DFT results

r2SCAN predicts that tetragonal SrRh₂Zn₂B in P4/mmm, tetragonal has a N(E_F) of 0.47 per eV per atom.
SOGGA11 gives monoclinic Ni₄InSb in C2/m, monoclinic (with the lattice vectors of Ni₄AgSb) a DOS within ~0.2 eV of E_F of 0.783 states/eV per atom.
r2SCAN predicts that monoclinic HfV₂Pd₈ in C2/m, monoclinic has a net magnetic moment μ of 0.00 μB/atom.
r2SCAN gives orthorhombic ZrMn₂CP in Cmcm, orthorhombic an average volume per atom of 12.6 Å^3/atom.
r2SCAN predicts that monticellite (CaMgSiO4) in Pnma has a density ρ of 3.06 g/cc, a formation energy ΔE_cp relative to the most competing phases of -14 meV/atom and a crystal binding energy relative to isolated atoms of 6.05 eV/atom. When it is measured, the density is 3.1 g/cm³ (monticellite).
HSE06 + spin-orbit coupling gives the Ga₀.₅In₀.₅Sb–In₀.₃₇₅Al₀.₆₂₅As₀.₅Sb₀.₅ heterointerface, (001) orientation, at the in-plane lattice constant of GaSb a conduction band offset E_c(In0.375Al0.625As0.5Sb0.5) − E_c(Ga0.5In0.5Sb) of 0.228 eV, a valence band offset E_v(Ga0.5In0.5Sb) − E_v(In0.375Al0.625As0.5Sb0.5) of 0.635 eV, a calculated energy gap of Ga0.5In0.5Sb of 0.328 eV and a calculated energy gap of In₀.₃₇₅Al₀.₆₂₅As₀.₅Sb₀.₅ of 1.19 eV.
r2SCAN+rVV10 gives monoclinic Ba₆IrPd in C2/m, monoclinic an average volume per atom of 48.2 Å^3/atom.
r2SCAN predicts that mullite-type Bi₂Ga₂Al₂O₉ has a K/G of 1.66, a longitudinal speed of sound of 5.46 km/s, a transverse sound velocity of 3.16 km/s, a mean acoustic wave velocity of 3.51 km/s, a θ_Debye of 449 K and a minimum lattice thermal conductivity κ_min of 1.2 W/m·K.
r2SCAN predicts that the TiSi₂/AlAs (110) interface has an interface energy per unit area of 1.44 J/m^2.
r2SCAN+rVV10 gives tetragonal La₅BiTe₄ in I4/mmm, tetragonal an average volume per atom of 34.4 Å^3/atom.
r2SCAN gives rhombohedral Ca₂Rh₃In in R3̄m, rhombohedral a hyperbolic spectral bandwidth Δ(ħω) of 0.00 eV and an interband ε_2 averaged over 800–2500 nm of 44.
PET-OMAD-S (machine-learned potential) gives orthorhombic Ca₆PtAg in Amm2, orthorhombic (+2.25% uniaxial deformation along [010]) an average volume per atom of 31.1 Å^3/atom.
HSE06 gives As4S4 in C2/c a calculated E_g (direct) of 2.53 eV and a calculated band gap including spin-orbit coupling of 2.37 eV. Experiment gives As4S4 (α-realgar, P21/c) a band gap of 2.4 eV.
PET-MAD-S 1.6 (machine-learned potential) gives tetragonal HfTi₂Ga in P4/mmm, tetragonal an elastic modulus C44 of 61.74 GPa, a Hill-averaged Poisson ratio of 0.300, a polycrystalline longitudinal sound velocity of 4.420 km/s, an isotropic aggregate V_S of 2.361 km/s and a Debye temperature from elastic constants of 303.2 K.
r2SCAN gives hexagonal ZrO in P-62m a mean phonon frequency of 332 cm⁻¹, a Debye characteristic temperature from the first moment of the phonon spectrum of 636 K, a largest gap in the phonon spectrum of 64 cm⁻¹, a ZPE of 61.7 meV/atom and a mass-specific isochoric heat capacity at 298 K of 0.371 J/(g K).
r2SCAN predicts that a neutral vacant S site in tetragonal Pd₄S in P4̄2₁c, tetragonal (S-rich) has a formation energy before geometry optimization of 2.85 eV and a change in total magnetic moment of 0.0 μ_B.
r2SCAN predicts that tetragonal NbMoGeSi₃ in P4mm, tetragonal has a modulus of rigidity (G) of 160 GPa and an E-modulus of 373 GPa.
HSE06 gives monoclinic Sc₃Rb₂CuO₆ in C2/m, monoclinic a median of the energy distribution of optical transitions of 9.908 eV.
r2SCAN predicts that TbCoGa in Pnma has a modulus of rigidity (G) of 35.8 GPa, an E-modulus of 93.7 GPa, a transverse contraction ratio of 0.31, a density ρ of 9.01 g/cc, a B of 80.8 GPa and a universal anisotropic index of 0.80.
r2SCAN predicts that hexagonal TaZrCN in P6₃mc, hexagonal has an intrinsic resistivity at 300 K of 33.5 μΩ-cm.
r2SCAN gives AgInW2O8 in C2/c (at 300 K) a cubic anharmonic force as a percentage of the harmonic force at classical thermal displacements of 14, a percentage of the inverse lifetime of heat-carrying phonons due to four-phonon collisions of 8 and a tunnelling contribution as a percentage of thermal conductivity of 10.
r2SCAN gives orthorhombic Ag₂SiO₃ in P2₁2₁2₁, orthorhombic a dE_g/dP of 1.2 meV/GPa, a calculated volumetric deformation potential of the energy gap of -0.12 eV, a calculated volume deformation potential of the minimum direct band gap of -0.15 eV and a B of 96.8 GPa.
r2SCAN predicts that tetragonal LiRh₂Si₂ in P4/mbm, tetragonal has an intensity reflection coefficient at 450 nm of 48 %, an intensity reflection coefficient at 550 nm of 45 %, an intensity reflection coefficient at 633 nm of 42 % and an intensity reflection coefficient at 650 nm of 43 %.
r2SCAN predicts that monoclinic ScMoO₄F in C2/m, monoclinic has a mean Sc Bader volume of 8.4 Å^3, a mean Mo Bader volume of 11.4 Å^3, a mean O Bader volume of 18.4 Å^3 and a mean F Bader volume of 16.6 Å^3.